Q: What does r2SCAN+rVV10 give for AgZnBSe₃ in No. 20?
A: The atomic volume is 20 Å³/atom.

Q: What does HSE06 + spin-orbit coupling give for hole-type charge carriers in Bi₂ZnO₄ in No. 12?
A: The Seebeck coefficient at 900 K and a carrier concentration of 1e+18 cm⁻³ is 712 μV/K, the Seebeck coefficient at 900 K and a carrier concentration of 1e+19 cm⁻³ is 514 μV/K, the Seebeck coefficient at 900 K and a carrier concentration of 1e+20 cm⁻³ is 319 μV/K and the Seebeck coefficient at 900 K and a carrier concentration of 1e+21 cm⁻³ is 151 μV/K.

Q: What does r2SCAN give for NiSn₄ in No. 139 (-2.4% biaxial strain in the (001) plane) (remark: doubtful)?
A: The strain energy per atom is 14.47 meV atom⁻¹.

Task: estimate the r2SCAN result for PdP₃O₉ in No. 2.
Answer: shortest P–O bond length 1.48 Å and shortest Pd–O bond length 2.00 Å

Task: estimate the r2SCAN result for Sc3IrGa5 in P-62m.
Answer: number of 3d electrons per scandium atom in filled states 1.8, DOS-weighted average of E − EF over occupied Sc 3d states -1.85 eV, number of 5d electrons per iridium atom in filled states 8.1, DOS-weighted average of E − EF over occupied Ir 5d states -2.72 eV, number of 4s electrons per gallium atom in filled states 1.0 and DOS-weighted average of E − EF over occupied Ga 4s states -6.90 eV

Q: What does r2SCAN+rVV10 give for SnSe₃ in No. 11?
A: The computed fundamental gap including spin–orbit effects is 0.00 eV.

Task: estimate the PBEsol result for a (101)-oriented CaY₄Pt₅ surface in No. 123 (10.2 Å film).
Answer: DOS within ~0.2 eV of EF 0.559 states/eV per atom

Q: What does r2SCAN+rVV10 give for Sc4In2O9 in P-3c1?
A: The compression modulus is 189 GPa.

Q: What does r2SCAN give for AcCu₂Al in No. 166?
A: The average volume of actinium atoms by Bader partitioning is 28.7 Å³, the average volume of copper atoms by Bader partitioning is 20.9 Å³ and the average volume of aluminum atoms by Bader partitioning is 14.2 Å³.

Q: What does r2SCAN give for CeCuOS in No. 129?
A: The C11 is 170 GPa, the C12 is 49.8 GPa, the C13 is 61.2 GPa, the C33 is 116 GPa, the C44 is 37.0 GPa and the C66 is 47.1 GPa.

Task: estimate the r2SCAN result for Na₂Se₂O₇ in No. 2.
Answer: largest ωLO among the polar modes 999 1/cm

Task: estimate the r2SCAN+U shifted to the HSE06 gap result for SrNiCr₂O₈ in No. 148.
Answer: refractive index perpendicular to the c axis at 589 nm 2.34 and n (E ∥ c, λ = 589 nm) 2.26

Q: What does r2SCAN give for Zn₈Se₇S in No. 216 (remark: signs depend on the cell's orientation)?
A: The e14 is -0.01 C m⁻².

Task: estimate the r2SCAN result for Sr₄N₂S in No. 63.
Answer: mean atoms-in-molecules (AIM) charge on Sr 1.39 e, mean atoms-in-molecules (AIM) charge on N -2.01 e and mean atoms-in-molecules (AIM) charge on S -1.55 e

Task: estimate the r2SCAN result for La2MgS4 in I-42d.
Answer: effective mass of electrons 1.00 mₑ

Q: What does r2SCAN+rVV10 give for ThGeS₄ in No. 141?
A: The E above hull is 80 meV atom⁻¹, the crystal binding energy relative to isolated atoms is 5.07 eV/atom, the crystal density is 4.68 g/cm³ and the E_form (SOC) is -1.284 eV/atom.

Task: estimate the PBEsol result for Li2HgBr4 in P-42m.
Answer: atomic volume 28 Å³/atom

Task: estimate the PBEsol+D4 result for RbKMgH4 in I4mm (at 15 GPa) (remark: without LO-TO splitting).
Answer: highest-frequency Γ mode without LO–TO splitting 1730 1/cm

Task: estimate the r2SCAN result for Ca₂Ag₄Zn₃In in No. 115.
Answer: shortest Ag–Zn bond length 2.53 Å, shortest Ag–In bond length 2.77 Å and shortest Ca–Ag bond length 3.22 Å

Task: estimate the r2SCAN result for Na₂HPO₄ in No. 14.
Answer: mean atoms-in-molecules (AIM) charge on Na 0.89 e, mean atoms-in-molecules (AIM) charge on H 0.65 e, mean atoms-in-molecules (AIM) charge on P 3.85 e and mean atoms-in-molecules (AIM) charge on O -1.57 e

Q: What does r2SCAN+rVV10 give for I4/mmm MoSi2(001) on P63/mmc MnSb(10-10), fit 2?
A: The interface separation energy is 1.56 J m-2, the smallest cross-interface atomic separation is 2.38 Å and the V_CPD is -0.0818 eV.

Task: estimate the r2SCAN+U result for Ca₂VO₄ in No. 122.
Answer: high-frequency edge of the phonon DOS 787 1/cm, highest zone-center longitudinal optical phonon frequency 787 1/cm, average phonon frequency 343 1/cm, Debye temperature ΘD based on the mean phonon frequency ⟨ω⟩ 658 K, largest phonon DOS gap 115 1/cm and zero-point energy (ZPE) 63.8 meV atom⁻¹

Task: estimate the r2SCAN result for RbLiZrS₃ in No. 11.
Answer: E above hull 2 meV atom⁻¹, crystal binding energy relative to isolated atoms 4.54 eV/atom and crystal density 3.16 g/cm³

Q: What does r2SCAN give for MgCo₄B₄ in No. 137?
A: The real part of the dielectric function at 633 nm is -0.14 and the imaginary permittivity ε″ at 633 nm is 25.